Calculated properties

orthorhombic TeSeO4 [No. 20] was studied in AM05, where its unit-cell volume (Z = 4) equals 349.2 Å³.

Lu [P63/mmc] was studied in GGA-PBEsol, where its unit cell volume equals 55.05 Å³ and its number of atoms in the cell equals 2.

Within GGA-PBEsol, InAlAs2 [P3m1] is found to have a conventional cell volume (4 atoms) of 101.8 Å³.

LiBaNbO4 [Cc] was studied in GGA-PBE, where its volume of the conventional unit cell equals 471.5 Å³ and its number of atoms in the cell equals 28.

cubic cerium(IV) oxide was studied in r²SCAN, where its cell volume V (Z = 4) equals 160.8 Å³.

Within LDA, hexagonal CuAl [No. 187] is found to have a unit-cell volume of 25.57 Å³ and a number of atoms in the cell of 2.

Within GGA-PBEsol, trigonal Si2CGe [No. 156] is found to have a conventional cell volume (4 atoms) of 59.81 Å³.

monoclinic Pb2Na2S3 [No. 12] was studied in PET-OMAD-S (machine-learned potential), where its volume of the unit cell equals 396.8 Å³, its number of atoms in the cell equals 14 and its volume per atom equals 28.34 Å³.

cubic TiCu2Pt [No. 216] was studied in GGA-PBE, where its unit cell volume equals 226.1 Å³ and its number of atoms in the cell equals 16.

Within GGA-PBEsol, FeGa2Al6 [P-62m] is found to have a volume of the conventional unit cell of 138.5 Å³ and a number of formula units Z of 1.

Within HSE, monoclinic Hf2BiO3F5 [No. 8] is found to have a cell volume V (Z = 2) of 259.4 Å³.

Within GGA-PBEsol, rhombohedral Au3B2 [No. 167] is found to have a unit cell volume (hexagonal axes) of 399.5 Å³ and a number of atoms in the cell of 30.

trigonal Ag3NiCo2 [No. 156] was studied in MACE-MPA-0 (machine-learned potential), where its volume of the unit cell equals 88.11 Å³ and its number of formula units Z equals 1.

rhombohedral TlBPAs [No. 160] was studied in LDA, where its unit cell volume (hexagonal axes, 12 atoms) equals 234.6 Å³.

trigonal UKRbBr6 [No. 163] was studied in r²SCAN+U, where its unit cell volume equals 768.1 Å³, its number of atoms in the cell equals 18 and its volume per atom equals 42.67 Å³.

Within GGA-PBEsol, cubic Pb6Ir7Y4 [No. 229] is found to have a cell volume (Z = 2) of 683.7 Å³.

hexagonal AuPt5 [No. 189] was studied in r²SCAN, where its cell volume equals 94.43 Å³ and its number of formula units Z equals 1.

Within PBE+U, rhombohedral Cr3AgCs2F12 [No. 166] is found to have a conventional cell volume (hexagonal axes) of 931.5 Å³ and a number of atoms in the cell of 54.

wurtzite aluminum nitride [No. 186] was studied in GGA-PBE, where its volume of the unit cell equals 42.51 Å³, its number of formula units Z equals 2 and its volume per atom equals 10.63 Å³.

AuSbTe [C2/m] was studied in r²SCAN+rVV10, where its volume of the unit cell (12 atoms) equals 310.0 Å³.

Within MEAM (force field), rhombohedral FeCr3 [No. 166] is found to have a unit-cell volume (hexagonal axes) of 142.3 Å³ and a number of atoms in the cell of 12.

La3Ga3Al2O12 [Ia-3d] was studied in r²SCAN, where its unit cell volume (160 atoms) equals 1968 Å³.

MgLuCu2 [P4/mmm] was studied in HSE, where its unit-cell volume (4 atoms) equals 72.34 Å³.

rhombohedral Cd7S2Se5 [No. 160] was studied in MACE-MPA-0 (machine-learned potential), where its unit cell volume (hexagonal axes) equals 1222 Å³, its number of formula units Z equals 3 and its volume per atom equals 29.09 Å³.